## MgTa₂O₆ (space group #136), Al-for-Mg substitution, in the growth that favours it most
r²SCAN with HSE06 band edges results
remark: further charges may be stable
formation energy with Fermi level in mid gap: -1.20 eV

## MoS₂ (space group #194), Mo vacancy, in the growth that favours it most
r²SCAN+rVV10 with HSE06 band edges results
remark: The perfect crystal gains by a distortion that a defect or a carrier set off in another calculation, so it is probably unstable at 0 K, and these numbers are for the undistorted form
formation energy with Fermi level in mid gap: 4.40 eV

## BaMg2P2 (space group P-3m1), interstitial Ba, in the growth that favours it most
r²SCAN+rVV10 with HSE06 band edges results
remark: further charges may be stable
formation energy with Fermi level in mid gap: 2.05 eV

## SrMgB₂O₅ (space group #14), Tb-for-Sr substitution, in the growth that favours it most
r²SCAN with HSE06 band edges results
formation energy with Fermi level in mid gap: -0.02 eV

## h-BN (space group #194), Cd-for-B substitution, in the growth that favours it most
r²SCAN+rVV10 with HSE06 band edges results
remark: further charges may be stable
formation energy with Fermi level in mid gap: 6.59 eV

## 15R-ZnS, F-for-S substitution, site 3a at 0 0 0.58, in the growth that favours it most
r²SCAN with HSE06 band edges results
formation energy with Fermi level in mid gap: 1.03 eV

## LaCuHf₂N₄ (space group #63), Zr-for-La substitution, in equilibrium with the phases into which the crystal would decompose
r²SCAN with HSE06 band edges results
remark: further charges may be stable
formation energy with Fermi level in mid gap: 1.58 eV

## cubic BaF₂, Cl-for-F substitution, in the growth that favours it most
r²SCAN with HSE06 band edges results
remark: further charges may be stable
formation energy with Fermi level in mid gap: 1.33 eV

## KErO₂ (space group #166), C-for-O substitution, in the growth that favours it most
r²SCAN with HSE06 band edges results
remark: further charges may be stable
formation energy with Fermi level in mid gap: 4.51 eV

## Na₃Sn₂ClF₆ (space group #167), antisite Sn on the Na sublattice, site 6b at 0 0 0, in the growth that favours it most
r²SCAN with HSE06 band edges results
remark: further charges may be stable
formation energy with Fermi level in mid gap: 1.18 eV

## HgCdTe₂ (space group #115), Hg vacancy, in the growth that favours it most
r²SCAN+rVV10 with HSE06 band edges results
formation energy with Fermi level in mid gap: 1.13 eV

## In₈As₇P (space group #216), antisite As on the In sublattice, site 16e at 0.13 0.13 0.13, in the growth that favours it most
r²SCAN+rVV10 with HSE06 band edges results
remark: further charges may be stable
formation energy with Fermi level in mid gap: 1.02 eV

## In2GeSe (space group I-42d), Tb on In's site, in the growth that favours it most
r²SCAN+rVV10 with HSE06 band edges results
remark: further charges may be stable
formation energy with Fermi level in mid gap: 2.26 eV

## Zn₃SeS₂ (space group #9), S vacancy, site 4a at 0.39 0.25 0.63, in the growth that favours it most
r²SCAN with HSE06 band edges results
remark: further charges may be stable
formation energy with Fermi level in mid gap: 2.17 eV

## Cu2ZnIn2S5 (space group Cm), Sn on In's site, site 2a at 0.6 0 0.6, in the growth that favours it most
r²SCAN with HSE06 band edges results
formation energy with Fermi level in mid gap: 0.33 eV

## AgVO3·H2O (space group Pnma), Sr on Ag's site, in the growth that favours it most
r²SCAN+rVV10 with HSE06 band edges results
formation energy with Fermi level in mid gap: 0.80 eV

## layered LiNbO₂, H at an interstitial site, in the growth that favours it most
r²SCAN with HSE06 band edges results
formation energy with Fermi level in mid gap: 2.97 eV

## GaAl₃P₄ (space group #215), P interstitial, in the growth that favours it most
r²SCAN with HSE06 band edges results
formation energy with Fermi level in mid gap: 3.64 eV

## SrWO4 (space group P4/nbm), N on O's site, in the growth that favours it most
r²SCAN with HSE06 band edges results
remark: further charges may be stable
formation energy with Fermi level in mid gap: 2.24 eV

## AgCuZnSiTe₄ (space group #82), Li-for-Zn substitution, in the growth that favours it most
r²SCAN+rVV10 with HSE06 band edges results
formation energy with Fermi level in mid gap: -0.17 eV

## FeSbSe (space group #14), Se vacancy, in the growth that favours it most
r²SCAN with HSE06 band edges results
formation energy with Fermi level in mid gap: 2.31 eV

## stannite-type CuZn₂InSe₄, antisite Cu on the Zn sublattice, in the growth that favours it most
r²SCAN with HSE06 band edges results
formation energy with Fermi level in mid gap: 0.15 eV

## Y(CN2)F (space group P21/m), Zr on Y's site, in equilibrium with the phases into which the crystal would decompose
r²SCAN with HSE06 band edges results
formation energy with Fermi level in mid gap: 1.90 eV

## PtSi₃As₂ (space group #1), Se-for-As substitution, site 1a at 0.44 0.69 0.31, in the growth that favours it most
r²SCAN with HSE06 band edges results
remark: further charges may be stable
formation energy with Fermi level in mid gap: 0.59 eV

## tetragonal AgGaS₂, F-for-S substitution, in the growth that favours it most
r²SCAN with HSE06 band edges results
formation energy with Fermi level in mid gap: 1.13 eV

## In2S3 (space group R-3c), Tm on In's site, in the growth that favours it most
r²SCAN with HSE06 band edges results
formation energy with Fermi level in mid gap: 0.31 eV

## Bi₃InMo₂O₁₂ (space group #15), Sn-for-Bi substitution, site 4e at 0 0.16 0.25, in the growth that favours it most
r²SCAN with HSE06 band edges results
formation energy with Fermi level in mid gap: 1.63 eV

## defect chalcopyrite HgAl₂Se₄ (space group #82), antisite Se on the Al sublattice, site 2b at 0 0 0.5, in the growth that favours it most
r²SCAN with HSE06 band edges results
remark: further charges may be stable
formation energy with Fermi level in mid gap: 1.60 eV

## Sr2MgTeO6 (space group C2/m), Mg on Sr's site, in the growth that favours it most
r²SCAN with HSE06 band edges results
formation energy with Fermi level in mid gap: 1.58 eV

## Cu₂HgSnTe₂Se₂ (space group #5), Mg-for-Cu substitution, in the growth that favours it most
r²SCAN+rVV10 with HSE06 band edges results
formation energy with Fermi level in mid gap: 0.53 eV

## stannite Cu₂CdSnS₄, In-for-Cd substitution, in the growth that favours it most
r²SCAN with HSE06 band edges results
formation energy with Fermi level in mid gap: 0.19 eV

## CaGa₂Se₄ (space group #70), Ca vacancy, site 8b at 0.12 0.12 0.62, in the growth that favours it most
r²SCAN with HSE06 band edges results
formation energy with Fermi level in mid gap: 0.34 eV